Crystal & Space group & Theory & Spin-spiral energy gain over the lowest collinear state [meV per magnetic atom] & Spin-spiral rotation angle per unit length [° per nm] & Real-space periodicity of the spiral magnetic order [Å] & Spin-spiral turn angle between the closest neighbors that turn, measured from collinear alignment [degrees] \\
\hline
FeRhO₃ & P6₃/mmc & r2SCAN+U & 16.8 & 747 & 5 & 60 \\